At the hybrid DFT (HSE06) level, tetragonal Zn6NbHf (space group P4/mmm) shows a unit cell volume (8 atoms) of 126.5 Å³.
According to MACE-MPA-0 (machine-learned potential), tetragonal Sb2GaP2As (space group I4mm) has a unit cell volume (Z = 2) of 268.3 Å³.
At the r²SCAN+rVV10 level, trigonal MgI2O6 (space group P3) shows a unit cell volume (Z = 1) of 125.1 Å³.
At the DFT (r2SCAN) level, tetragonal BaO (space group P42/mnm) shows a unit cell volume (8 atoms) of 215.8 Å³.
According to DFT (r2SCAN), orthorhombic SnTi3 (space group Pmmn) has a unit cell volume of 143.0 Å³ and a number of atoms in the cell of 8.
According to PET-OMAD-S (machine-learned potential), CsAu3S2 (space group P-3m1) has a unit cell volume (Z = 1) of 172.3 Å³ and a volume per atom of 28.71 Å³.
According to r²SCAN+rVV10, RbMn2CuP2 (space group P4/nmm) has a unit cell volume (12 atoms) of 228.5 Å³ and a volume per atom of 19.04 Å³.
At the PET-OMat-S (machine-learned potential) level, Ga4PAsSb2 (space group P3m1) shows a unit cell volume of 208.9 Å³ and a number of atoms in the cell of 8.
At the PBE+D3(BJ) level, WHfSe2Te2 (space group P-6m2) shows a unit cell volume of 137.1 Å³ and a number of formula units Z of 1.
According to DFT (r2SCAN), monoclinic Ga2Cu2Ba3 (space group C2/m) has a unit cell volume of 429.1 Å³ and a number of atoms in the cell of 14.
According to r²SCAN+rVV10, tetragonal RhRuLaSi2 (space group I-4m2) has a unit cell volume of 175.6 Å³ and a number of formula units Z of 2.
At the DFT (r2SCAN) level, rhombohedral Al2CO (space group R-3m) shows a unit cell volume (hexagonal axes) of 138.6 Å³ and a number of formula units Z of 3.
At the PET-OMat-S (machine-learned potential) level, cubic ordered AlTe0.75S0.25 (space group Pm-3m) shows a unit cell volume (8 atoms) of 189.2 Å³.
According to DFT (r2SCAN), InGaSb2 (space group Pmn21) has a unit cell volume of 510.4 Å³, a number of formula units Z of 4 and a volume per atom of 31.90 Å³.
According to r²SCAN+U, MnCrO2(OH)2 (space group Fdd2) has a unit cell volume (64 atoms) of 515.8 Å³.
At the r²SCAN+D3(BJ) level, monoclinic Pt3S2Se4 (space group Cm) shows a unit cell volume of 364.5 Å³ and a number of atoms in the cell of 18.
According to HISS, rhombohedral Hf3P4 (space group R-3m) has a unit cell volume (hexagonal axes) of 376.0 Å³ and a number of atoms in the cell of 21.
At the MACE-MPA-0 (machine-learned potential) level, rhombohedral Mg2Cu7Ca3 (space group R-3m) shows a unit cell volume (hexagonal axes) of 652.2 Å³ and a number of formula units Z of 3.
According to hybrid DFT (HSE06), cubic ordered Ba0.5Sr0.5O (space group Fd-3m) has a unit cell volume of 1220 Å³ and a number of atoms in the cell of 64.
According to r²SCAN0, cubic RuVLiSi (space group F-43m) has a unit cell volume (16 atoms) of 193.2 Å³.
According to DFT-LDA, cubic Cd4Te3Se (space group P-43m) has a unit cell volume of 252.9 Å³, a number of formula units Z of 1 and a volume per atom of 31.61 Å³.
At the GFN1-xTB (tight binding) level, rhombohedral PbGe9 (space group R3m) shows a unit cell volume (hexagonal axes) of 775.9 Å³ and a number of formula units Z of 3.
According to PET-OMAD-S (machine-learned potential), orthorhombic InHg2KSe4 (space group I222) has a unit cell volume (Z = 2) of 483.4 Å³ and a volume per atom of 30.21 Å³.
At the MS2 level, CsK2Bi (space group Fm-3m) shows a unit cell volume of 682.1 Å³, a number of formula units Z of 4 and a volume per atom of 42.63 Å³.